Simulation summary

[r²SCAN] AgCd2GaO4 [I-42m], at 300 K: a-axis lattice thermal conductivity = 1.3 W/m-K, κ_L along b = 1.3 W/m-K, LTC along the c-axis = 1.1 W/m-K
[MACE-MPA-0 (machine-learned potential)] orthorhombic Ca2AsN3 [Cmc21]: G_H = 46.02 GPa, Hill-averaged Young's modulus = 120.5 GPa, Poisson's ratio (Voigt–Reuss–Hill average) = 0.310, polycrystalline longitudinal elastic wave velocity v_l = 6.902 km s⁻¹, v_t (polycrystal) = 3.624 km s⁻¹, Debye temperature Θ_D from the average sound velocity = 483.2 K
[HSE06] schafarzikite-type ZnSb2O4, oxygen vacancy, Wyckoff position 8h (0.14, 0.4, 0) (remark: further charges may be stable): (2+/0) level relative to the valence band maximum = 2.23 eV, (2+/0) level's depth below the conduction band minimum = 1.39 eV
[r²SCAN] monoclinic Li2ScPuS4 [P2/m]: net magnetization = 0.6 μ_B/atom